Crystal	Space group	Method	Remark	Formation energy [eV per atom]
HfNi6Si6	P6/mmm	DFT-PBEsol	-	-0.64
Sc4PdZnAl2	R-3m	DFT (r2SCAN)	-	-0.55
LaPdAu4	F-43m	DFT (r2SCAN)	-	-0.54
TcPd5	C2/m	DFT (r2SCAN)	-	0.04
LuScCu2O2Se2	P4mm	SevenNet-0+D3(BJ) (machine-learned potential)	-	-1.97
Sr8AuBi5	I-4	r²SCAN+rVV10	-	-1.07
calcite-type GaBO3	-	hybrid DFT (HSE06)	-	-2.23
Cd2Zn2S3Se	Pm	r²SCAN+D4	doubtful: it includes the strain energy of another functional's geometry	-0.89
Ba12Pt5In	C2/m	r²SCAN+rVV10	-	-0.58
LuSc3In4	I4/mmm	DFT (r2SCAN)	-	-0.53
Al2Si	P6_3/mmc	DFT (r2SCAN)	-	0.24
CsCl-type VRu	-	PET-OMAD-S (machine-learned potential)	-	-0.23
La2Ni3RuSn4	P-4m2	DFT (r2SCAN)	-	-0.53
SrMg6In6	Immm	DFT (r2SCAN)	-	-0.23
BiSbSe3	P2_1/m	PET-OMat-S (machine-learned potential)	-	-0.30
RbTlCuAuI4	C2	hybrid DFT (HSE06)	-	-0.77
BiGa2Se4	P4/nnc	r²SCAN+rVV10	-	-0.63
RuSb16Si16Te47	P1	r²SCAN+rVV10	-	-0.11
NbSe2	P6_3/mmc	optB86b-vdW	doubtful: it includes the strain energy of another functional's geometry	-0.87
NaCdSbTe3	P2_1/m	r²SCAN+rVV10	-	-0.48
TaMo2C3	P-6m2	AM05	doubtful: it includes the strain energy of another functional's geometry	-0.21
CuSn3As5	Cm	r²SCAN+rVV10	-	-0.06
TaBSe	P-3m1	r²SCAN+rVV10	-	-0.88
Re3Ge	Pm-3n	rev-vdW-DF2	-	0.51
V3Mn2Al3	Immm	DFT (r2SCAN)	-	-0.32
Zr2Ge	P-62m	DFT-PBEsol	-	-0.77
LiCrGe2O6	P2_1/c	B3LYP	-	-2.04
Sr4Ag4AsPBi2	P3m1	DFT-PBEsol	-	-0.66
Ti2O3(HF)(OH)F·2H2O	P-1	r²SCAN+rVV10	-	-2.11
La6BiPSe4	C2/m	DFT (r2SCAN)	-	-2.03
Rb2Li2HfS4	C2/m	DFT (r2SCAN)	-	-1.65
Sc4TaFe19P12	Pm	DFT (r2SCAN)	-	-0.64